Simulation summary

crystal	space group	method	result
PuBa₂RbI₈	P2/m, No. 10	r2SCAN+U	unit cell volume (Z = 1) 633.2 Å³
MnS₂	P3̄m1, No. 164	r2SCAN+rVV10	unit cell volume 54.78 Å³; number of atoms in the cell 3